At the r2SCAN meta-GGA level, CaMgAuGa in C2/m shows a formation energy relative to the convex hull of 54 meV/atom, an atomization energy per atom of 3.10 eV/atom, a D(EF) of 0.38 per eV per atom, an unrenormalised electronic heat capacity coefficient of 3.60 mJ/(mol K²), a theoretical density of 6.34 g/cc and a ΔEf with SOC of -0.607 eV/atom.
According to r2SCAN meta-GGA, AgCuSe₃ in C2/c, #15 has a formation energy relative to the convex hull of 112 meV/atom, an atomization energy per atom of 2.89 eV/atom, a D(EF) of 0.39 per eV per atom, an unrenormalised electronic heat capacity coefficient of 4.55 mJ/(mol K²) and a theoretical density of 5.99 g/cc.
At the r2SCAN meta-GGA level, SrLa₂Sn₉ in P4/mmm, #123 shows a formation energy relative to the convex hull of 26 meV/atom, an atomization energy per atom of 3.75 eV/atom, a D(EF) of 0.55 per eV per atom, an unrenormalised electronic heat capacity coefficient of 15.6 mJ/(mol K²), a theoretical density of 7.12 g/cc and a ΔEf with SOC of -0.499 eV/atom.
At the r2SCAN meta-GGA level, CaIr₃Ge₂ in P6/mmm, #191 shows a formation energy relative to the convex hull of 59 meV/atom, an atomization energy per atom of 5.76 eV/atom, a D(EF) of 0.40 per eV per atom, an unrenormalised electronic heat capacity coefficient of 5.70 mJ/(mol K²), a theoretical density of 12.25 g/cc and a ΔEf with SOC of -0.535 eV/atom.
According to r2SCAN meta-GGA, Sc₃Ag₂Zn in P3̄m1, #164 has a formation energy relative to the convex hull of 7 meV/atom, an atomization energy per atom of 3.52 eV/atom, a D(EF) of 0.66 per eV per atom, an unrenormalised electronic heat capacity coefficient of 9.30 mJ/(mol K²) and a theoretical density of 5.91 g/cc.
At the r2SCAN meta-GGA level, Er₅Ni₃Al₃Ge₄ in Pmmn, #59 shows a formation energy relative to the convex hull of 10 meV/atom, a D(EF) of 0.21 per eV per atom, an unrenormalised electronic heat capacity coefficient of 7.2 mJ/(mol K²) and a theoretical density of 8.53 g/cc.
At the r2SCAN meta-GGA level, Ca3RhSi3 in Cmcm shows a formation energy relative to the convex hull of 82 meV/atom, an atomization energy per atom of 4.34 eV/atom, a D(EF) of 0.47 per eV per atom, an unrenormalised electronic heat capacity coefficient of 7.77 mJ/(mol K²) and a theoretical density of 3.47 g/cc.
According to r²SCAN+rVV10, NiPt₃Se₈ in R3̄m, #166 has a formation energy relative to the convex hull of 28 meV/atom, an atomization energy per atom of 4.13 eV/atom, a D(EF) of 0.15 per eV per atom, an unrenormalised electronic heat capacity coefficient of 4.2 mJ/(mol K²), a theoretical density of 8.08 g/cc and a ΔEf with SOC of -0.385 eV/atom.
According to r2SCAN meta-GGA, Au₄Ga₂Sn in Cmmm, #65 has a formation energy relative to the convex hull of 67 meV/atom, an atomization energy per atom of 3.34 eV/atom, a D(EF) of 0.35 per eV per atom, an unrenormalised electronic heat capacity coefficient of 5.74 mJ/(mol K²), a theoretical density of 12.71 g/cc and a ΔEf with SOC of -0.102 eV/atom.
According to r2SCAN meta-GGA, La₂CuIn in Fm3̄m, #225 has a formation energy relative to the convex hull of 109 meV/atom, an atomization energy per atom of 3.86 eV/atom, a D(EF) of 0.88 per eV per atom, an unrenormalised electronic heat capacity coefficient of 8.32 mJ/(mol K²) and a theoretical density of 6.67 g/cc.
At the r2SCAN meta-GGA level, Mg₄Al₃ in P6₃/m, #176 shows a formation energy relative to the convex hull of 59 meV/atom, an atomization energy per atom of 2.48 eV/atom, a D(EF) of 0.45 per eV per atom, an unrenormalised electronic heat capacity coefficient of 7.42 mJ/(mol K²) and a theoretical density of 2.18 g/cc. In the lab, Mg4Al3 (phase not stated) shows a density of 2.15 g/cm³.
At the r2SCAN meta-GGA level, MgAlB₄ in P6/mmm, #191 shows a formation energy relative to the convex hull of 0.0 meV/atom, an atomization energy per atom of 5.19 eV/atom, a D(EF) of 0.11 per eV per atom, an unrenormalised electronic heat capacity coefficient of 1.50 mJ/(mol K²) and a theoretical density of 2.94 g/cc.